ScGa5(BO3)6 (No. 147) by r2SCAN meta-GGA => conventional cell volume (30 atoms) 264.0 Å³
lanthanum ruthenium aluminum oxide La2RuAlO6 (No. 123) by DFT-LDA => conventional cell volume 111.4 Å³, number of formula units Z 1, volume per atom 11.14 Å³
Ti-Pd-Pt-Ga compound TiPdPtGa (No. 216) by HSE12s => conventional cell volume 239.4 Å³, number of formula units Z 4
CuInSiSe4 (No. 82) by r2SCAN+rVV10 => conventional cell volume 344.7 Å³, number of atoms in the cell 14, volume per atom 24.62 Å³
CuCr2Cl6 (Cm) by r2SCAN meta-GGA => conventional cell volume (18 atoms) 389.2 Å³
Li2TaNbRh2In2 (R3m) by r2SCAN meta-GGA => conventional cell volume (hexagonal axes, 24 atoms) 376.3 Å³, volume per atom 15.68 Å³
CSi3 (No. 51) by r2SCAN meta-GGA => conventional cell volume (8 atoms) 123.3 Å³, volume per atom 15.42 Å³
NaSr2AcTeSe3 (No. 6) by r2SCAN meta-GGA => conventional cell volume 257.5 Å³, number of atoms in the cell 8, volume per atom 32.19 Å³
Pd3CuZn2 (P4/mmm) by DFT (PBEsol) => conventional cell volume (6 atoms) 80.52 Å³
Cs2HgTe (Fm-3m) by DFT-LDA => conventional cell volume (16 atoms) 629.5 Å³
KI3Cl2 (No. 11) by r2SCAN+rVV10 => conventional cell volume (12 atoms) 437.0 Å³
titanium manganese oxide Ti9MnO20 (No. 12) by PBE+U => conventional cell volume 637.2 Å³, number of atoms in the cell 60, volume per atom 10.62 Å³
CdGaAsTe (No. 160) by HSE06 hybrid DFT => conventional cell volume (hexagonal axes, 12 atoms) 342.2 Å³
AuVO2 (R-3m) by PET-OMat-S (machine-learned potential) => conventional cell volume (hexagonal axes, 12 atoms) 186.7 Å³
ScIn2BN4 (No. 12) by r2SCAN meta-GGA => conventional cell volume 175.3 Å³, number of atoms in the cell 16
cobalt palladium nickel nitride CoPdNi2N (No. 123) by DFT (PBEsol) => conventional cell volume 52.57 Å³, number of formula units Z 1
iron molybdenum nitride Fe2Mo3N6 (No. 8) by r2SCAN meta-GGA => conventional cell volume (Z = 2) 227.5 Å³
Ba-Ca-Ga compound BaCaGa3 (No. 63) by r2SCAN+rVV10 => conventional cell volume 553.4 Å³, number of atoms in the cell 20, volume per atom 27.67 Å³
AlB2-type ThNi2 by r2SCAN meta-GGA => conventional cell volume (3 atoms) 54.36 Å³
thallium barium cobalt fluoride TlBaCoF6 (No. 216) by r2SCAN+U => conventional cell volume (Z = 4) 544.7 Å³
CaAg2S2 (P-3m1) by r2SCAN+rVV10 => conventional cell volume 101.9 Å³, number of atoms in the cell 5
magnesium zinc telluride MgZn4Te5 (No. 160) by DFT (PBEsol) => conventional cell volume (hexagonal axes) 867.7 Å³, number of formula units Z 3
Li2Ca2La2Te5 (Imm2) by DFT (PBE) => conventional cell volume 668.1 Å³, number of atoms in the cell 22
Rb2Re3N6H (No. 193) by r2SCAN+rVV10 => conventional cell volume 305.5 Å³, number of atoms in the cell 24